Simulation summary

When La3Zr2TaN6 (C2/m) is calculated with r2SCAN, the magnitude of the Ta quadrupole coupling constant is 325 MHz and the highest NQR transition frequency for Ta is 68.7 MHz.